Within r2SCAN+rVV10, In2SnTe (I-42d) is found to have a vibrational entropy at 50 K of 40.4 J/(mol K), a vibrational entropy at 100 K of 86.4 J/(mol K), a vibrational entropy at 200 K of 147.2 J/(mol K), a vibrational entropy at 298 K of 185.6 J/(mol K), a vibrational entropy at 600 K of 254.4 J/(mol K) and a vibrational entropy at 1000 K of 304.8 J/(mol K).
Within PBEsol+DMFT, WCoCu (I4mm) is found to have a Sommerfeld coefficient of 5.265 mJ/(mol K²).